Calculated properties

We ran r²SCAN on LiScNiSi [F-43m] and found that its 3d-projected electron count per Sc site in the occupied bands is 2.1, its centre of gravity of the occupied Sc 3d states with respect to the top of the valence band is -2.02 eV, its 3d-projected electron count per Ni site in the occupied bands is 8.9, its centre of gravity of the occupied Ni 3d states with respect to the top of the valence band is -2.05 eV, its 3p-projected electron count per Si site in the occupied bands is 3.6 and its centre of gravity of the occupied Si 3p states with respect to the top of the valence band is -2.97 eV. When SnZr4N2S [P-6m2] is calculated with r²SCAN, the 4d-projected electron count per Zr site in the occupied bands is 2.8, the occupied Zr 4d band center relative to the Fermi level is -3.35 eV, the 5s-projected electron count per Sn site in the occupied bands is 1.4, the occupied Sn 5s band center relative to the Fermi level is -7.94 eV, the 5p-projected electron count per Sn site in the occupied bands is 2.8 and the occupied Sn 5p band center relative to the Fermi level is -3.29 eV. When Cs2GeTe4 [Pnma] is calculated with r2SCAN+rVV10, the 5p-projected electron count per Cs site in the occupied bands is 6.0, the centre of gravity of the occupied Cs 5p states with respect to the top of the valence band is -8.38 eV, the 4s-projected electron count per Ge site in the occupied bands is 1.4, the centre of gravity of the occupied Ge 4s states with respect to the top of the valence band is -8.82 eV, the 4p-projected electron count per Ge site in the occupied bands is 2.5 and the 5s-projected electron count per Te site in the occupied bands is 1.8. We ran r²SCAN on Ru4Hf3Mg [P4/mmm] and found that its 5d-projected electron count per Hf site in the occupied bands is 2.9, its occupied Hf 5d band center relative to the Fermi level is -2.53 eV, its 4d-projected electron count per Ru site in the occupied bands is 7.5 and its occupied Ru 4d band center relative to the Fermi level is -2.05 eV.